Calculated properties

Formula  Space group  Method  Result
cubic Ta3WC4  #221  optB88-vdW  conventional cell volume 88.77 Å³; number of atoms in the cell 8
trigonal TaNb3C2N2  #156  BEEF-vdW  conventional cell volume 90.32 Å³; number of formula units Z 1